Computed values

HSE06 with spin–orbit coupling run on AlxGa1−xAs (x = 0.625)/InxAl1−xP (x = 0.5) on GaAs(001) finished: theoretical energy gap of the first layer = 1.955 eV, theoretical energy gap of the second layer = 2.199 eV
r2SCAN+rVV10 with HSE06 band edges run on CrN(100) [Fm-3m] grown on GeO2(110) [P42/mnm] finished: valence band offset E_v(film) − E_v(substrate) = 3.11 eV, conduction band offset E_c(film) − E_c(substrate) = 0.98 eV